{"formula": "Li₄Al₃Ge₃O₁₂Cl sodalite", "xc": "r²SCAN", "highest ν_NQR(O) [MHz]": 1.55, "electric field gradient (EFG) Vzz at chlorine nuclei [×10²¹ V/m²]": 0.00}
{"formula": "tetragonal Co₆Zn₂CN", "sg": "P4/mmm, no. 123", "xc": "r²SCAN", "highest ν_NQR(N) [MHz]": 0.038}